DFT results

We ran r²SCAN on Mn2Ni9As (P4/mmm) and found that its local magnetic moment on Mn is 3.54 Bohr magnetons.

We ran r²SCAN+rVV10 on TlAl$_{2}$Br$_{8}$ (C2/m) and found that its local magnetic moment on Tl is 0.16 Bohr magnetons.

When BaCo$_{12}$B$_{6}$ (R$\bar{3}$m) is calculated with r²SCAN, the local magnetic moment on Ba is -0.06 Bohr magnetons and the local magnetic moment on B is -0.08 Bohr magnetons.

When Bi$_{2}$MnInO$_{6}$ (P1) is calculated with r²SCAN+U, the local magnetic moment on Mn is 3.36 Bohr magnetons.

When Co$_{2}$CrGa (Fm$\bar{3}$m) is calculated with r²SCAN, the local magnetic moment on Co is 0.85 Bohr magnetons, the local magnetic moment on Cr is 1.65 Bohr magnetons and the local magnetic moment on Ga is -0.07 Bohr magnetons.

We ran r²SCAN+U on RbAlCrF6 (Imma) and found that its local magnetic moment on Cr is 3.14 Bohr magnetons.

When Sr$_{2}$PuBr$_{6}$ (C2/m) is calculated with r²SCAN+rVV10, the local magnetic moment on Pu is 5.53 Bohr magnetons.

When RbZnRuBr$_{6}$ (P312) is calculated with r²SCAN+rVV10, the local magnetic moment on Ru is 0.75 Bohr magnetons.

When NbVZn4 (F-43m) is calculated with r²SCAN, the local magnetic moment on Nb is -0.65 Bohr magnetons and the local magnetic moment on V is 1.53 Bohr magnetons.

When Co2Ni5Pt4 (C2/m) is calculated with r²SCAN, the local magnetic moment on Co is 2.17 Bohr magnetons.

When RbMoCl$_{6}$ (C2/c) is calculated with r²SCAN+U+rVV10, the local magnetic moment on Mo is 0.79 Bohr magnetons.

When Mg$_{2}$CrF$_{6}$ (P4$_{2}$/mnm) is calculated with r²SCAN+U, the local magnetic moment on Cr is 3.17 Bohr magnetons.

We ran r²SCAN+rVV10 on UCl3F (C2/m, monoclinic) and found that its local magnetic moment on U is 1.66 Bohr magnetons.

We ran r²SCAN+rVV10 on Fr$_{5}$PuO$_{6}$ (C2/m) and found that its local magnetic moment on Pu is 1.20 Bohr magnetons.

We ran r²SCAN+U on HfMoO$_{4}$ (I4$_{1}$/amd) and found that its local magnetic moment on Mo is 1.31 Bohr magnetons.

We ran r²SCAN+rVV10 on RbNpSe$_{2}$ (R$\bar{3}$m) and found that its local magnetic moment on Np is 3.76 Bohr magnetons and its local magnetic moment on Se is -0.04 Bohr magnetons.